First-principles data

r2SCAN+rVV10 gives C14H12N4PbS2 (space group #7) an E_above_hull of 222 meV per atom, a cohesive energy Ec of 4.99 eV/atom, a crystal density of 2.16 g/cm³ and an energy of formation including the spin-orbit interaction of 0.004 eV/atom. DFT (r2SCAN) gives Yb2NpO6 (space group #136) a me* along c of 49 m_0. DFT (PBEsol) gives SrLa7Ni4Se8S8 (space group Cm) a bulk modulus B of 81 GPa. RPA@PBEsol gives FeAg3 (space group Pm-3m) (remark: not the ground state; doubtful: it includes the strain energy of another functional's geometry) an enthalpy of formation of 0.3 eV/atom. DFT (r2SCAN) gives RhHf2N2 (space group #139) a DOS(EF) of 0.26 per eV per atom. r2SCAN+rVV10 gives BaSb2Se4 (space group #9) an E_above_hull of 80 meV per atom, a cohesive energy Ec of 3.52 eV/atom, a crystal density of 5.53 g/cm³ and an energy of formation including the spin-orbit interaction of -0.858 eV/atom. DFT (r2SCAN) gives Pd14GaSn (space group #123) an ε″ (interband, 0.5 eV) of 88, an ε″ (interband, 0.75 eV) of 59, an ε″ (interband, 1 eV) of 43, an ε″ (interband, 1.25 eV) of 33, an ε″ (interband, 1.5 eV) of 28 and an ε″ (interband, 2 eV) of 18. r2SCAN+rVV10 gives BiInS (space group #12) (300 K) a third- to second-order force ratio F3/F2 in percent at classical thermal displacements of 19, a % of heat-carrying phonon scattering from 4ph processes of 11 and a percentage of κ_lat carried by phonon coherences of 1. r2SCAN+rVV10 predicts that ordered Cs2AgSb0.5P0.5 (space group #38) has a bulk modulus B of 19 GPa. DFT (r2SCAN) predicts that UMoO6 (space group P21/c) has a bulk modulus B of 18 GPa. DFT (r2SCAN) gives MgMn6As4 (space group #187) an enthalpy of formation of -0.4 eV/atom. DFT (r2SCAN) predicts that orthorhombic perovskite YGaO3 has an elastic stiffness C11 of 315 GPa, an elastic stiffness C12 of 152 GPa, an elastic stiffness C13 of 143 GPa, an elastic stiffness C22 of 298 GPa, an elastic stiffness C23 of 140 GPa and an elastic stiffness C33 of 322 GPa. DFT (r2SCAN) predicts that BGGS (space group #1) has a ∂Eg/∂p of -57.2 meV/GPa, a calculated volume deformation potential of the band gap aV of 2.01 eV and an incompressibility K of 35.1 GPa. r2SCAN+rVV10 predicts that lead monotelluride (space group #63) has a calculated monolayer band gap of 1.51 eV and a calculated monolayer band gap with spin-orbit coupling of 0.76 eV. DFT (r2SCAN) predicts that Pr2MoB2O9 (space group P-1) (remark: 4f levels left out) has a ∂Eg/∂p of -55.3 meV/GPa, a calculated volume deformation potential of the band gap aV of 4.65 eV and an incompressibility K of 84.0 GPa. DFT (r2SCAN) gives monoclinic lithium metatitanate a hole effective mass at 3° from the c* axis of 1.2 m_0, a hole effective mass along the b axis of 2.9 m_0 and a mh* (3° from a) of 3.1 m_0. r2SCAN+rVV10 gives Ag2MnGeTe4 (space group #121) an elastic stiffness C11 of 56.4 GPa, an elastic stiffness C12 of 41.5 GPa, an elastic stiffness C13 of 40.2 GPa, an elastic stiffness C33 of 58.3 GPa, an elastic stiffness C44 of 17.4 GPa and an elastic stiffness C66 of 19.3 GPa. PET-OMat-S (machine-learned potential) predicts that Co2CuNi2Al5 (space group #38) has an enthalpy of formation of -0.5 eV/atom. DFT (r2SCAN) gives SmRhZn (space group Pnma) a ħω_p of 3.87 eV, a root-mean-square Fermi velocity of 4.89 ×10⁵ m/s, an electrical resistivity times electron MFP of 17.2 ×10⁻¹⁶ Ω m², a smallest principal plasma frequency of 2.94 eV, a plasma frequency along the direction where it is highest of 4.55 eV and a resistivity–mean free path product along the best axis of 12.0 ×10⁻¹⁶ Ω m². DFT (r2SCAN) gives Mg6Ni2Ga (space group #71) a R(450 nm) of 69 %, a R(550 nm) of 68 %, a R(633 nm) of 67 % and a R(650 nm) of 67 %. Experimentally, InAs (F-43m) has a band gap of 0.35 eV (zincblende, 300 K). HSEsol predicts that zincblende indium monoarsenide (space group #216) has a calculated band gap of 0.4 eV. r2SCAN+rVV10 predicts that GeSiB5 (space group C2) has an average volume per atom of 11 Å^3/atom. DFT (r2SCAN) predicts that Sr2IrCu3Ge4 (space group #115) has an ε″ (interband, 3 eV) of 6.9 and an ε″ (interband, 5 eV) of 7.4. DFT (r2SCAN) predicts that Ca2Mg3Cu4 (space group C2/m) has an average Bader charge of Ca of 1.29 e, an average Bader charge of Mg of 1.34 e and an average Bader charge of Cu of -1.64 e.